Compound  Space group  Case  observed  Theory  Remark  Result
hafnium(IV) sulfide (HfS2)  R-3m, rhombohedral  p-type carriers  -  r2SCAN + spin-orbit coupling  The undoped crystal's own electrons and holes change the coefficient by 10 μV/K or more up to 10¹⁸ per cm³ at 900 K, and the second set's often at heavier doping and lower temperature too. Those values hang on the gap, and on giving electrons and holes the same relaxation time. r2SCAN usually makes a gap too narrow. HSE06 gives these bands a gap of 1.80 eV  maximum power factor per unit relaxation time (PF/τ) at 300 K 13 ×10¹⁰ W/(m K² s); maximum power factor per unit relaxation time (PF/τ) at 600 K 31 ×10¹⁰ W/(m K² s); maximum power factor per unit relaxation time (PF/τ) at 900 K 52 ×10¹⁰ W/(m K² s)
NdLi2K5F10  Pnma, orthorhombic  -  density 3.26 g/cm³ (orthorhombic, from lattice constants)  r2SCAN  4f levels left out  energy above the hull (EAH) 0.0 meV atom⁻¹; ρ 3.31 g/cm^3
MgSr2H6  P-3m1, trigonal  V_H  -  r2SCAN with HSE06 band edges  -  300 K emission peak width (FWHM) for capture of a VBM hole by the 0 charge state 0.69 eV
Au4CuMg2Ca  R-3m, rhombohedral  -  -  r2SCAN  -  ε″ (interband, 0.5 eV) 67; ε″ (interband, 0.75 eV) 50; ε″ (interband, 1 eV) 55; ε″ (interband, 1.25 eV) 41; ε″ (interband, 1.5 eV) 23; ε″ (interband, 2 eV) 13
Ga2Hf5Sb  Fmmm, orthorhombic  V_Ga (q = 0), pure-element reservoirs, 32-atom supercell  -  HSE06  doubtful: it includes the strain energy of another functional's geometry  formation enthalpy 2.82 eV
Al4Zr2C5  R-3m, rhombohedral  -  -  r2SCAN  -  volume-normalized absorption cross section of a small nanosphere in water (400–700 nm) 15 μm²/μm³; volume-normalized absorption cross section of a small nanosphere in water (700–1350 nm) 4.8 μm²/μm³
CaFeNiP2  I-4m2  -  -  r2SCAN  -  principal component of the electric field gradient at the nickel site 0.64 ×10²¹ V/m²; η of the EFG at Ni 0.64; magnitude of C_Q(Ni) 2.50 MHz; position of the highest-frequency peak in the nickel NQR spectrum 1.33 MHz; principal component of the electric field gradient at the phosphorus site 6.14 ×10²¹ V/m²; η of the EFG at P 0.25
Ag32Cu15Ga2O4(PO4)15  P1  -  -  r2SCAN  -  atomic volume 13.0 A^3/atom
lanthanum oxide iodide (LaOI)  P4/nmm, tetragonal  -  -  r2SCAN+rVV10  -  average on-site force constant of La 182 N/m; average on-site force constant of O 134 N/m; average on-site force constant of I 48 N/m
rock-salt calcium monosulfide  -  V_Ca  -  r2SCAN with HSE06 band edges  -  unpaired electron count at charge +2 0.00; unpaired electron count at charge -1 1; unpaired electron count at charge -2 0.00
Al4RuMg  Pmma, orthorhombic  -  -  r2SCAN  metallic, and in good metals electrons carry most of the heat  B/G ratio 1.51; longitudinal sound velocity 6.87 km/s; transverse sound velocity 4.07 km/s; mean sound speed 4.51 km/s; Debye temperature 530 K; lower limit of lattice thermal conductivity 1.3 W/(m·K)
lithium chlorosulfate (LiSO3Cl)  C2/m, monoclinic  -  -  r2SCAN+rVV10 shifted to the HSE06 gap  -  energy at which direct absorption first reaches 1 per micrometre 6.92 eV; theoretical onset–gap separation (E_onset − E_gap) 0.48 eV; energy at which direct absorption first reaches 10 per micrometre 7.77 eV; linear absorption coefficient (direct transitions, 589 nm) 0.00 per μm; photovoltaic efficiency limit of a 0.5 μm film from direct optical transitions 0.0 %
ZnMn3F8  C222, orthorhombic  V_F (q = 0) (site 3 of 3), 36 atoms/cell  -  HSE06  not the ground state  average outward breathing displacement of the defect's nearest neighbours -0.093 Å; displacement d_max of the most displaced host atom 0.251 Å
Ag3BiSe4  Fmm2  -  -  r2SCAN  -  atomic volume 28.3 A^3/atom
C12H14Cl2N2O2  C2/c  -  -  r2SCAN+rVV10 shifted to the HSE06 gap  -  n_∞ 1.71; optical permittivity ε_opt 2.92; index of refraction at 589 nm 1.74; long-wavelength birefringence 0.261; refractive-index anisotropy at 589 nm 0.292; reciprocal dispersive power 32
AlGa3N4  Pm, monoclinic  H_i  -  the study of a defect (r2SCAN, against HSE06's band edges)  -  defect formation energy for a midgap Fermi level, minimized over the allowed atomic chemical potentials 2.01 eV
KTlO2  R-3m  interstitial Tl  -  HSE06  -  (+/3+) level relative to the valence band maximum 1.54 eV; (+/3+) level's depth below the conduction band minimum 0.54 eV
IrNa2H2F8  C2/m, monoclinic  -  -  r2SCAN shifted to the HSE06 gap  -  index of refraction at 589 nm along a principal axis tilted 31° from a 1.52; b-axis refractive index at 589 nm 1.54; n at 589 nm along the indicatrix axis 56° from the crystallographic c axis 1.54
stannite HgCu2GeS4  -  free carriers (electrons)  -  r2SCAN + spin-orbit coupling  The undoped crystal's own electrons and holes change the coefficient by 10 μV/K or more up to 10¹⁸ per cm³ at 600 K and up to 10¹⁹ at 900 K, and the second set's often at heavier doping and lower temperature too. Those values hang on the gap, and on giving electrons and holes the same relaxation time. r2SCAN usually makes a gap too narrow. HSE06 gives these bands a gap of 1.09 eV  thermopower at 600 K for a doping level of 1e+18 cm⁻³ -206 uV/K; thermopower at 600 K for a doping level of 1e+19 cm⁻³ -136 uV/K; thermopower at 600 K for a doping level of 1e+20 cm⁻³ -71 uV/K
AlTaO4  Pbcn  (111) surface  -  r2SCAN  -  surface formation energy 1.48 J m⁻²
2H-CuFeO2  P63/mmc  -  -  r2SCAN+U  -  11 component of the elastic stiffness tensor in Voigt notation 221 GPa; 12 component of the elastic stiffness tensor in Voigt notation 82.8 GPa; 13 component of the elastic stiffness tensor in Voigt notation 120 GPa; 33 component of the elastic stiffness tensor in Voigt notation 465 GPa; 44 component of the elastic stiffness tensor in Voigt notation 25.1 GPa
AuZnCuSiTe4  I-4, tetragonal  -  -  HSE06+D3  -  ΔE_f -0.17 eV atom⁻¹
SnB2O3F2  P31m, trigonal  free carriers (electrons)  -  HSE06 + spin-orbit coupling  -  thermopower at 600 K for a doping level of 1e+18 cm⁻³ -706 uV/K; thermopower at 600 K for a doping level of 1e+19 cm⁻³ -508 uV/K; thermopower at 600 K for a doping level of 1e+20 cm⁻³ -312 uV/K; thermopower at 600 K for a doping level of 1e+21 cm⁻³ -136 uV/K
BeMgSe2  Cm, monoclinic  -  -  r2SCAN  -  largest component of the Pockels tensor 0.85 pm/V; maximum n³r 9.33 pm/V; largest n³r divided by the dielectric constant along the field 1.18 pm/V
VYF5  C2/c, monoclinic  -  -  r2SCAN+U  -  Y a-axis RMS displacement at 298 K 0.072 Å; rms displacement u_rms of Y along [010] at T = 298 K 0.079 Å; √⟨u_c²⟩ of Y at 298 K 0.079 Å; V a-axis RMS displacement at 298 K 0.074 Å; rms displacement u_rms of V along [010] at T = 298 K 0.077 Å; √⟨u_c²⟩ of V at 298 K 0.079 Å
film of tantalum hemicarbide (0001) on copper zinc germanium sulfide (001)  -  -  -  r2SCAN+rVV10  -  shortest nearest-neighbor distance across the interface 2.44 Å; dipole potential step across the interface 0.309 eV
L10 AgPd  -  (110) surface plane  -  r2SCAN  -  surface formation energy 1.38 J m⁻²
NaGeCl3  R3c, rhombohedral  -  -  r2SCAN  -  atomic volume 29.8 A^3/atom
AgSmCaBaO5  Pmc2_1, orthorhombic  -  -  HSE06  4f levels left out  theoretical E_g (direct) 2.48 eV; bandgap calculated with spin–orbit coupling (SOC) 2.29 eV
Zr3PtAl3Ge2  P-62m  -  -  r2SCAN  -  average Bader volume per Zr atom 15.3 Å^3; average Bader volume per Pt atom 32.2 Å^3; average Bader volume per Al atom 9.0 Å^3; average Bader volume per Ge atom 26.6 Å^3
Pd4TiLa2Sb3  P-4m2, tetragonal  -  -  r2SCAN  -  principal component of the electric field gradient at the lanthanum site -4.73 ×10²¹ V/m²; η of the EFG at La 0.41; magnitude of C_Q(La) 23.6 MHz; position of the highest-frequency peak in the lanthanum NQR spectrum 4.97 MHz; principal component of the electric field gradient at the titanium site -0.58 ×10²¹ V/m²; η of the EFG at Ti 0.00
Cu2Y2S5  P4_2/m, tetragonal  -  -  PET-OMat-S (machine-learned potential)  -  C11 94.45 GPa; C12 62.51 GPa; C13 38.70 GPa; C33 158.6 GPa; C44 -15.05 GPa